Calculated properties

Formula, Symmetry, Method, Result
monoclinic Sr₄Nb₅O₁₅, C2/c, r2SCAN, unit cell volume (96 atoms) 1283 Å³
monoclinic Ag₂HgSiOTeSe₂, Cm, PBEsol, unit cell volume 384.5 Å³; number of formula units Z 2; volume per atom 24.03 Å³
hexagonal Na₂TaNbSe₂S₂, P6̄m2, HSE06, volume of the conventional unit cell 150.4 Å³; number of formula units Z 1
tetragonal Ta₂Se, P4/nmm, r²SCAN+D3(BJ), volume of the conventional unit cell 112.1 Å³; number of formula units Z 2
orthorhombic AuS₂I, C222₁, r²SCAN+rVV10, unit cell volume 457.5 Å³; number of formula units Z 4
orthorhombic CuAu₅In₂, Pbam, r2SCAN, conventional cell volume 285.8 Å³; number of atoms in the cell 16
orthorhombic TiMn₈Ir₅, Cmmm, r2SCAN, unit cell volume 389.8 Å³; number of formula units Z 2; volume per atom 13.92 Å³
orthorhombic Hg₂Zn₃S₂Te₃, Imm2, Stillinger-Weber (force field), unit cell volume 533.4 Å³; number of formula units Z 2
rhombohedral ordered Cd₀.₄Zn₀.₆Se₀.₆Te₀.₄, R3m, SevenNet-0 (machine-learned potential), "cell volume V (hexagonal axes, 30 atoms) 852.8 Å³; volume per atom 28.43 Å³"
monoclinic SiO₂, C2/c, PBE, unit cell volume (Z = 12) 494.6 Å³
rhombohedral Cs₄ZnSb₂, R3̄m, B1WC, volume of the conventional unit cell (hexagonal axes) 1073 Å³; number of atoms in the cell 21
monoclinic GdP₅, P2₁/m, PBEsol, cell volume V 235.5 Å³; number of formula units Z 2; volume per atom 19.63 Å³